Computed values

## CsSc16Te20 in P-6m2, #187
r²SCAN+rVV10 results
unit cell volume: 1165 Å³
number of atoms in the cell: 37

## Lu3Pt2NiBi3 in Imm2, #44
GGA-PBEsol results
unit cell volume (18 atoms): 409.7 Å³

## SnTaS2 in P63/mmc, #194
r²SCAN results
unit cell volume (Z = 2): 168.1 Å³

## VRh3 in R-3m, #166
r²SCAN+SOC results
unit cell volume (hexagonal axes): 161.3 Å³
number of atoms in the cell: 12

## NaInTiF6 in P312
PET-OMat-S (machine-learned potential) results
unit cell volume (9 atoms): 162.8 Å³
volume per atom: 18.08 Å³

## Fe4Ni5 in Immm, #71
r²SCAN results
unit cell volume: 202.4 Å³
number of formula units Z: 2

## TiNb2B6 in R-3m
SCAN+rVV10 results
unit cell volume (hexagonal axes, 27 atoms): 241.7 Å³

## KNbN2 in P41212
LAK results
unit cell volume: 301.0 Å³
number of formula units Z: 4

## OsSbP in Pmn21, #31
r²SCAN results
unit cell volume: 108.5 Å³
number of formula units Z: 2

## Mg5AgAuZn5 in Pm, #6
PET-MAD-S 1.6 (machine-learned potential) results
unit cell volume: 214.8 Å³
number of formula units Z: 1

## LaNiRhIn2 in P4/nmm
r²SCAN results
unit cell volume: 211.6 Å³
number of formula units Z: 2

## AlVSeS3 in Cm, #8
r²SCAN+rVV10 results
unit cell volume (156 atoms): 3100 Å³

## Cs2SrSe2O8 in R-3m, #166
LDA results
unit cell volume (hexagonal axes): 643.9 Å³
number of atoms in the cell: 39

## K4NiPdS4 in C2/m, #12
MACE-MPA-0+D3(BJ) (machine-learned potential) results
unit cell volume: 457.5 Å³
number of formula units Z: 2

## Er2CoAl3 in P63/mmc, #194
r²SCAN results
unit cell volume: 219.2 Å³
number of atoms in the cell: 12

## LiCuFeSnS4 in Pm, #6
r²SCAN results
unit cell volume (Z = 1): 156.0 Å³

## δ-CsPbI3
revPBE results
unit cell volume: 1072 Å³
number of atoms in the cell: 20

## Al4Pb in P-3m1, #164
r²SCAN results
unit cell volume (5 atoms): 99.41 Å³

## ZnNb2B6 in P6/mmm, #191
PET-OMat-S (machine-learned potential) results
unit cell volume (9 atoms): 83.57 Å³

## NASICON-type NaTi2(AsO4)3
r²SCAN results
unit cell volume (hexagonal axes, Z = 6): 1516 Å³

## Hf2GaSb3 in P-4m2
rev-vdW-DF2 results
unit cell volume: 132.7 Å³
number of atoms in the cell: 6
volume per atom: 22.11 Å³

## PtIrNi2Si2 in P3m1
r²SCAN results
unit cell volume: 79.17 Å³
number of atoms in the cell: 6

## Si2H3ClF4 in R3m
optB86b-vdW results
unit cell volume (hexagonal axes, 30 atoms): 566.1 Å³

## PbPdS2 in Imma
r²SCAN results
unit cell volume: 358.2 Å³
number of atoms in the cell: 16

## CrVO4 in C2/m, #12
SevenNet-l3i5 (machine-learned potential) results
unit cell volume (24 atoms): 289.3 Å³
volume per atom: 12.06 Å³

## Ca2Zn2SiGe in C2/m
HSEsol results
unit cell volume (24 atoms): 503.5 Å³

## YTiSb in P4/nmm
r²SCAN+SOC results
unit cell volume (6 atoms): 139.7 Å³

## Al5InAs6 in Cm, #8
PET-OMAD-S (machine-learned potential) results
unit cell volume: 568.4 Å³
number of formula units Z: 2
volume per atom: 23.69 Å³

## Y2GaAlN4 in Cm, #8
GGA-PBEsol results
unit cell volume: 229.5 Å³
number of formula units Z: 2
volume per atom: 14.34 Å³

## YSi3 in Pm-3m
GAM results
unit cell volume: 58.79 Å³
number of formula units Z: 1

## Mg3P2 in P-3m1
GGA-PBE results
unit cell volume: 98.12 Å³
number of atoms in the cell: 5
volume per atom: 19.62 Å³

## InGa2As3 in P3m1
MACE-MPA-0+D3(BJ) (machine-learned potential) results
unit cell volume (12 atoms): 298.3 Å³